Calculated properties

Compound  Symmetry  System  Functional  Highest phase-matchable effective SHG coefficient at 1550 nm [pm/V]  Nonlinear optical figure of merit d²/n³ for phase matching at 1550 nm [pm²/V²]  Powder SHG coefficient at 1550 nm [pm/V]  Maximum SHG coefficient d for parallel pump and harmonic polarizations at 1550 nm [pm/V]
NbTlTeO$_{5}$  Cc  wavelength: 1550  at 1550 nm, r²SCAN carried to HSE06's gap by Miller's rule  5.41  3.04  5.69  7.59